Task: estimate the SevenNet-0 (machine-learned potential) result for SnGeO4 in C2.
Answer: unit cell volume (24 atoms) 498.4 Å³